Formula	Space group	Case	Functional	Remark	Result
tricobalt boride	Pnma, #62	neutral vacancy on the boron sublattice (VB), boron-rich environment	r2SCAN meta-GGA	-	unrelaxed defect formation energy 1.26 eV
InPd5Se	P4/mmm, #123	neutral vacancy on the indium sublattice (VIn), indium-rich environment	r2SCAN meta-GGA	-	unrelaxed defect formation energy 2.95 eV
Rh5Ti3	Pbam, #55	neutral vacancy on the rhodium sublattice (VRh), Wyckoff position 4h (0.19, 0.11, 0.5), in the Rh-rich limit	r2SCAN meta-GGA	-	unrelaxed defect formation energy 2.54 eV; variation of the total magnetic moment 0.0 μ_B
Sn6Mn6Hf	P6/mmm, #191	neutral vacancy on the hafnium sublattice (VHf), hafnium-rich environment	r2SCAN meta-GGA	-	unrelaxed defect formation energy 2.04 eV; variation of the total magnetic moment 0.0 μ_B
InPS4	I-4, #82	neutral vacancy on the phosphorus sublattice (VP), phosphorus-rich environment	r2SCAN meta-GGA	-	unrelaxed defect formation energy 7.22 eV; variation of the total magnetic moment 1 μ_B
C8H8CdN6S2	P21/c, #14	neutral vacancy on the sulfur sublattice (VS), sulfur-rich environment	r2SCAN+rVV10	-	unrelaxed defect formation energy 1.65 eV; variation of the total magnetic moment 0.0 μ_B
Ta5N6	P63/mcm, #193	neutral vacancy on the nitrogen sublattice (VN), nitrogen-rich environment	r2SCAN meta-GGA	-	unrelaxed defect formation energy 3.16 eV; variation of the total magnetic moment 0.0 μ_B
In2CuAgS4	I-4, #82	neutral vacancy on the sulfur sublattice (VS), sulfur-rich environment	r2SCAN meta-GGA	-	unrelaxed defect formation energy 3.25 eV; variation of the total magnetic moment 0.0 μ_B
WGd2O6	P212121, #19	neutral vacancy on the oxygen sublattice (VO), 4a position, fractional coordinates 0.19, 0.64, 0.82, oxygen-rich environment	r2SCAN meta-GGA	-	unrelaxed defect formation energy 6.22 eV; variation of the total magnetic moment 0.0 μ_B
Zn8TeSe7	F-43m	neutral Te vacancy, Te-rich	r2SCAN meta-GGA	-	unrelaxed defect formation energy 4.13 eV; variation of the total magnetic moment 0.0 μ_B
scandium digermanide	Cmcm, #63	neutral vacancy on the germanium sublattice (VGe), 4c site (0, 0.75, 0.25), under Ge-rich conditions	r2SCAN meta-GGA	-	unrelaxed defect formation energy 1.16 eV; variation of the total magnetic moment 0.0 μ_B
W2B	I4/mcm	neutral W vacancy, W-rich	r2SCAN meta-GGA	-	unrelaxed defect formation energy 2.80 eV; variation of the total magnetic moment 0.0 μ_B
Ti2Pd3	Cmcm	neutral Pd vacancy, site 8g at 0.19 0.72 0.25, Pd-rich	r2SCAN meta-GGA	-	unrelaxed defect formation energy 2.21 eV; variation of the total magnetic moment 0.0 μ_B
Mg2AsN3	Cmc21, #36	neutral vacancy on the arsenic sublattice (VAs), arsenic-rich environment	r2SCAN meta-GGA	ends as N on As's site beside a vacancy of N	unrelaxed defect formation energy 10.60 eV; variation of the total magnetic moment 1 μ_B
Al2CoFe	P4/mmm, #123	neutral vacancy on the iron sublattice (VFe), iron-rich environment	r2SCAN meta-GGA	-	unrelaxed defect formation energy 0.92 eV
Al3Fe2Si	Fd-3m, #227	neutral vacancy on the aluminum sublattice (VAl), aluminum-rich environment	r2SCAN meta-GGA	ends as Fe on Al's site beside a vacancy of Fe	unrelaxed defect formation energy 1.74 eV; variation of the total magnetic moment 1.2 μ_B
A-site-ordered perovskite Ru4Cu3LaO12	-	neutral vacancy on the copper sublattice (VCu), copper-rich environment	r2SCAN meta-GGA	-	unrelaxed defect formation energy 1.72 eV; variation of the total magnetic moment 3 μ_B